DFT results

compound	functional	remark	result
a-Al0.56Mg0.33Ti0.11O1.39	r2SCAN with HSE06's shift	a learned potential made the glass	calculated optical band gap (Tauc) 4.415 eV; refractive index (633 nm) 1.745
amorphous Nb66Si21Hf13 oxide	r2SCAN with HSE06's shift	a learned potential made the glass	calculated optical band gap (Tauc) 4.277 eV; refractive index (633 nm) 1.989
amorphous Zr45La23Ta18Hf14 oxide	r2SCAN with HSE06's shift	a learned potential made the glass	calculated optical band gap (Tauc) 5.071 eV; refractive index (633 nm) 2.116
amorphous Hf62Y23Zr15 oxide	r2SCAN with HSE06's shift	a learned potential made the glass	calculated optical band gap (Tauc) 5.429 eV; refractive index (633 nm) 2.072
a-Al0.56Ca0.23La0.21O1.38	r2SCAN with HSE06's shift	a learned potential made the glass	calculated optical band gap (Tauc) 5.764 eV; refractive index (633 nm) 1.772
amorphous Ge49In15Te36	r2SCAN with HSE06's shift	a learned potential made the glass; this method failed a lab check: Tauc gap, between like materials	calculated optical band gap (Tauc) 0.351 eV
a-Se-As (10 at.% As, balance Se)	r2SCAN with HSE06's shift	a learned potential made the glass; this method failed a lab check: Tauc gap, between like materials	calculated optical band gap (Tauc) 1.54 eV
a-Al0.61Zr0.32Nb0.07O1.73	r2SCAN with HSE06's shift	a learned potential made the glass	calculated optical band gap (Tauc) 4.664 eV; refractive index (633 nm) 1.920